crystal & symmetry & functional & energy above hull [meV/atom] & cohesive energy [eV/atom] & density [g/cm³] \\
\hline
RbSeO$_{2}$F & P2$_{1}$/m & r2SCAN & 0.0 & 3.62 & 3.53 \\